Simulation summary

Task: estimate the PET-MAD-S 1.6 (machine-learned potential) result for Ba2P3Pd2Pt2 in I-4m2.
Answer: unit cell volume (18 atoms) 366.2 Å³

Task: estimate the r2SCAN+rVV10 result for CaLaMgO6Ta in Pc.
Answer: unit cell volume (Z = 2) 244.0 Å³